| Formula | Symmetry | Method | Unit cell volume (Z = 1) [Å³] | Volume per atom [Å³] |
|---|---|---|---|---|
| Ni3PtSb4Y4 | P-43m | r2SCAN+rVV10 | 259.4 | 21.61 |